Ag2SiF8 (space group C2/m) by r2SCAN shifted to the HSE06 gap -> index of refraction along b at a wavelength of 589 nm 1.66, refractive index at 589 nm for light polarized at 28° to a 1.89, n(589 nm) at 26° from c 2.11
Ca18Ga17AlSe18S27 (space group P3m1) by vdW-DF-cx -> enthalpy of formation -1.34 eV per atom
amorphous Hf62Si38 oxynitride with 37% N by r2SCAN+rVV10 (remark: a learned potential made the glass) -> mean Born effective charge of hafnium 4.72 e, mean Born effective charge of nitrogen -2.80 e, mean Born effective charge of oxygen -2.35 e, mean Born effective charge of silicon 3.44 e
RuCo2Mo (space group P4/mmm) by r2SCAN -> number of 4d electrons per molybdenum atom in filled states 5.3, centroid of the occupied Mo 4d PDOS (E_F = 0) -3.51 eV, number of 3d electrons per cobalt atom in filled states 7.7, centroid of the occupied Co 3d PDOS (E_F = 0) -2.65 eV, number of 4d electrons per ruthenium atom in filled states 7.3, centroid of the occupied Ru 4d PDOS (E_F = 0) -3.39 eV
ZrHfO4 (space group Cmmm), native Zr interstitial (Zr_i) by HSE06 (remark: further charges may be stable) -> (-4/-3) CTL above the VBM 5.09 eV, (-4/-3) CTL below the CBM 0.22 eV
NiFe2P2O8 (space group P21/c) by r2SCAN+U -> C11 186 GPa, C12 60.9 GPa, C13 76.2 GPa, C22 198 GPa, C23 72.0 GPa, C33 143 GPa
AuTlCl5 (space group P-1) by r2SCAN+rVV10 -> number of 6s electrons per thallium atom in filled states 1.5, centroid of the occupied Tl 6s PDOS (E_VBM = 0) -3.88 eV, number of 6p electrons per thallium atom in filled states 1.0, number of 5d electrons per gold atom in filled states 9.0, centroid of the occupied Au 5d PDOS (E_VBM = 0) -3.81 eV, number of 3p electrons per chlorine atom in filled states 5.3
OsCs3F7 (space group P4/mbm) by r2SCAN -> net magnetization 0.10 T
MnMg2Rb3Cl9 (space group P-3m1) by r2SCAN+U+rVV10 -> V/N 24.9 Å3/atom
ZrScCuSe4 (space group Imma) by r2SCAN with spin–orbit coupling (remark: The undoped crystal's own electrons and holes change the coefficient by 10 μV/K or more up to 10¹⁹ per cm³ at 300 K, up to 10²⁰ at 600 K and up to 10²⁰ at 900 K, and the second set's often at heavier doping and lower temperature too. Those values, of which some even have their sign reversed, hang on the overlap, and on giving electrons and holes the same relaxation time. r2SCAN can close a real gap. HSE06 gives these bands a gap of 0.31 eV) -> σ_aa/τ at zero doping and T = 300 K 1.5 ×10¹⁸ per Ω m s, σ_aa/τ at zero doping and T = 600 K 3.1 ×10¹⁸ per Ω m s, σ_aa/τ at zero doping and T = 900 K 5.7 ×10¹⁸ per Ω m s, undoped conductivity σ along lattice vector b divided by scattering time τ at room temperature 1.7 ×10¹⁸ per Ω m s, undoped conductivity σ along lattice vector b divided by scattering time τ at 600 K 3.7 ×10¹⁸ per Ω m s, undoped conductivity σ along lattice vector b divided by scattering time τ at 900 K 6.4 ×10¹⁸ per Ω m s
Y2GeO5 (space group C2/c), (20-1) surface, ending in O over O, from the bulk band edges by r2SCAN -> CBM depth below vacuum 1.99 eV
MgCdO2 (space group P4/mmm) by PBEsol (remark: without LO-TO splitting) -> maximum zone-center phonon frequency (no LO-TO splitting) 496 cm⁻¹
U3Ba4NaO12 (space group Im-3m) by r2SCAN+U shifted to the HSE06 gap -> static refractive index n(0) 1.96, optical permittivity ε_opt 3.85, n at 589 nm 2.00, Abbe coefficient 37, direct optical absorption onset E_onset at 1 μm⁻¹ 4.66 eV, theoretical absorption onset energy minus bandgap 0.84 eV
SrBiO3 (space group R-3), (11-20) surface, 6.1 Å film by r2SCAN -> surface ionization potential 5.49 eV
zinc-blende CdS (space group F-43m), Cr interstitial (Cr_i) by r2SCAN with HSE06 band edges (remark: further charges may be stable) -> full width at half maximum of the emission band at room temperature for electron capture at charge +2 0.37 eV
SrNi5As3 (space group Cmcm), (010) surface, no spin by r2SCAN -> surface energy 1.23 J/m2
IrAl2O6 (space group P321) by r2SCAN -> largest local moment 1.04 Bohr magnetons, net magnetization 0.00 T, min(E_non-FM) − E_FM -84.3 meV per magnetic atom
V2W5 (space group C2/m), (001) surface, 20.6 Å film by MACE-MPA-0 (machine-learned potential) -> surface energy 3.82 J/m2
Eu5B3O9Cl (space group C2221) by r2SCAN -> depth of the other spin channel's band edge below the valence band maximum 4.12 eV, width of the fully spin-polarized energy window above the CBM 0.31 eV
CuIr4Ta3 (space group Pmmm) by LDA -> theoretical band gap 0.00 eV
Hf3TiZn4 (space group P4/mmm) by r2SCAN -> Bader volume averaged over Hf sites 16.6 Å³, Bader volume averaged over Ti sites 12.3 Å³, Bader volume averaged over Zn sites 18.5 Å³
Gd2TeSe2 (space group Immm) by r2SCAN+rVV10 -> electric field gradient V_zz at Se 0.83 ×10²¹ V/m², selenium electric field gradient (EFG) asymmetry parameter 0.94
AgNa5I6 (space group C2/m) by r2SCAN+rVV10 -> number of 4d electrons per silver atom in filled states 10, centroid of the occupied Ag 4d PDOS (E_VBM = 0) -2.35 eV, number of 5p electrons per iodine atom in filled states 5.7, centroid of the occupied I 5p PDOS (E_VBM = 0) -1.57 eV
Sr6MnIn(BO3)6 (space group P-1) by r2SCAN+U -> bulk modulus 94 GPa
PdBaSb (space group P-6m2) by r2SCAN+rVV10 -> bare plasma frequency ω_pl 4.21 eV, root mean square (RMS) electron velocity on the Fermi surface 6.10 ×10⁵ m/s, ρλ 18.8 ×10⁻¹⁶ Ω m², min. plasma freq. 1.50 eV, maximum plasma frequency 5.04 eV, ρ × λ (best axis) 13.7 ×10⁻¹⁶ Ω m²
35.7Ta2O5·57.1TiO2·7.1Bi2O3 glass by r2SCAN+rVV10 (remark: a learned potential made the glass) -> Cahill-Pohl lower limit to the thermal conductivity at room temperature 0.84 W m-1 K-1, high-temperature minimum thermal conductivity (Cahill model) 0.92 W m-1 K-1, longitudinal sound velocity 4.42 km/s, v_T 2.36 km/s
Sn2CdMgAs4 (space group I-4) by HSE06 with spin–orbit coupling -> Seebeck coefficient S (undoped, DOS scattering, 600 K) -662 uV/K, Seebeck coefficient S (undoped, DOS scattering, 900 K) -430 uV/K
YAB (YAl3(BO3)4) (space group R32), Si on Al's site by r2SCAN with HSE06 band edges -> zero-phonon line for hole capture in charge state 0 6.26 eV, relaxation energy E_rel (hole capture, initial charge 0) 2.34 eV, average phonon energy for hole capture in charge state 0 89 meV, HR factor S, lower limit (h⁺ capture, charge state 0) 26.3, classical barrier ΔE_b for non-radiative hole capture in the 0 charge state 1.64 eV, luminescence band maximum for radiative capture of a hole by the defect with charge 0 3.92 eV
NiAg2F4 (space group Pbam), temp. 300 K by r2SCAN+U -> cubic anharmonic force as a percentage of the harmonic force at classical thermal displacements 26, percentage contribution of four-phonon processes to the scattering of heat-carrying phonons 25, coherence contribution to lattice thermal conductivity in percent 25
La3RuGa (space group Fmmm) by SCAN+rVV10 (remark: doubtful: it includes the strain energy of another functional's geometry) -> enthalpy of formation -0.46 eV per atom
Mg4STe3 (space group R3m) by PBEsol -> theoretical minimum direct band gap 1.738 eV
CuLa4N2 (space group Cmcm) by r2SCAN -> magnetization M 0.13 μB per atom